Simulation summary

Crystal, Space group, Case, Functional, Remark, Result
Ag3(BF4)Te, P213, -, r2SCAN+rVV10, -, density 6.11 g/cm³; energy above competing phases 0 meV/atom; cohesive energy 4.15 eV/atom
glassy Zn0.36Ga0.33W0.17In0.14Ox, -, -, r2SCAN+rVV10, a learned potential made the glass, density 5.86 g/cm³
Mg2NbN3, C2/c, -, r2SCAN meta-GGA, -, density 4.89 g/cm³; energy above competing phases 16 meV/atom; cohesive energy 5.26 eV/atom
glassy Zn0.65In0.25Al0.1Ox, -, -, r2SCAN+rVV10, a learned potential made the glass, density 5.77 g/cm³
In4As3P, Pmm2, -, r2SCAN+rVV10, -, density 5.41 g/cm³; energy above competing phases 2 meV/atom; cohesive energy 3.27 eV/atom
TbInF4, Cm, -, r2SCAN meta-GGA, -, density 5.72 g/cm³; energy above competing phases 129 meV/atom
MoPd15Be16, Fm-3m, -, DFT (PBEsol), -, density 8.67 g/cm³; energy above competing phases 35 meV/atom; states at Fermi level 0.27 per eV per atom
PdIn2Se4, P21/c, -, r2SCAN+rVV10, -, density 5.65 g/cm³; energy above competing phases 72 meV/atom; cohesive energy 3.45 eV/atom
alpha2-Ti3Ga, -, ISPIN = 1, r2SCAN meta-GGA, -, density 5.48 g/cm³; cohesive energy 4.57 eV/atom; states at Fermi level 0.598 per eV per atom
LaOS, I4/mmm, -, r2SCAN meta-GGA, -, density 5.02 g/cm³
Ga5In3N5As3, Pm, -, DFT (PBEsol), -, density 6.034 g/cm³; mean distance to the nearest neighbour 1.990 Å; lattice constant a 7.594 Å; lattice constant b 3.421 Å; lattice constant c 10.46 Å; β of the conventional cell 90.34 °
Ca3Hf2Ge, Pm, -, r2SCAN meta-GGA, -, density 5.05 g/cm³; energy above competing phases 68 meV/atom; cohesive energy 4.10 eV/atom; states at Fermi level 0.44 per eV per atom
glassy Ge0.39Se0.305Te0.305, -, -, a learned potential, -, density 4.826 g/cm³; number density 31.822 atoms/nm³; mean coordination 2.824
amorphous Ge16Se84, -, -, r2SCAN+rVV10, a learned potential made the glass, density 4.188 g/cm³; Young's modulus 12.177 GPa; mean coordination 2.320; mean bond length 2.371 Å; formation energy -0.058 eV/atom
glassy Ge0.42Te0.27Se0.17Si0.14, -, -, r2SCAN+rVV10, a learned potential made the glass, density 4.75 g/cm³
glassy Se0.77Sb0.12Ge0.11, -, -, r2SCAN+rVV10, a learned potential made the glass, density 4.521 g/cm³; Young's modulus 14.166 GPa; mean coordination 2.370; mean bond length 2.456 Å; formation energy -0.084 eV/atom